First-principles data

Formula  Space group  Method  Result
KNaTe  Pnma  HSE06+D3  cell volume 372.1 Å³; number of formula units Z 4; volume per atom 31.01 Å³
zinc selenide  P3m1  Stillinger-Weber (force field)  cell volume V (16 atoms) 364.4 Å³